First-principles data

Ba3Pt4Ga2 in C2/m | r²SCAN | Fermi-level DOS including spin-orbit effects: 0.43 per eV per atom
Ba6Sb2I3Cl in C2/m | r2SCAN+rVV10 | Fermi-level DOS including spin-orbit effects: 0.39 per eV per atom
O6 Rh2 W1 in P42/mnm, #136 | r²SCAN | Fermi-level DOS including spin-orbit effects: 0.03 per eV per atom | cohesive energy with SOC: 5.43 eV/atom
La2Ni3IrGa4 in P-4m2 | r²SCAN | Fermi-level DOS including spin-orbit effects: 0.66 per eV per atom
Mg4 Pt15 Sb1 in P4/mmm, #123 | r²SCAN | Fermi-level DOS including spin-orbit effects: 0.81 per eV per atom
Al5 Au1 Ba1 Pt1 in Imm2, #44 | r²SCAN | Fermi-level DOS including spin-orbit effects: 0.25 per eV per atom
Au1 Co1 Mn4 N2 in P-6m2, #187 | r²SCAN | Fermi-level DOS including spin-orbit effects: 0.43 per eV per atom
Sc2Pt3Cu2 in C2/m | r²SCAN | Fermi-level DOS including spin-orbit effects: 0.45 per eV per atom | cohesive energy with SOC: 5.25 eV/atom
Ba2 Ga2 Sn3 in C2/m, #12 | r²SCAN | Fermi-level DOS including spin-orbit effects: 0.34 per eV per atom
Au8 In1 in I4/mmm, #139 | r²SCAN | Fermi-level DOS including spin-orbit effects: 0.30 per eV per atom
Fe2 Sb3 Se1 in Pm, #6 | r²SCAN | Fermi-level DOS including spin-orbit effects: 0.37 per eV per atom
Hf4CoGa3 in Pmm2 | r²SCAN | Fermi-level DOS including spin-orbit effects: 0.54 per eV per atom
Au1 In2 Pt2 in Immm, #71 | r²SCAN | Fermi-level DOS including spin-orbit effects: 0.35 per eV per atom
Au2 La5 in C2/c, #15 | r²SCAN | Fermi-level DOS including spin-orbit effects: 1.01 per eV per atom
Tl3AgU2Te6 in C2/m | r2SCAN+rVV10 | Fermi-level DOS including spin-orbit effects: 0.20 per eV per atom
UCoSn in P-62m | r²SCAN | Fermi-level DOS including spin-orbit effects: 0.54 per eV per atom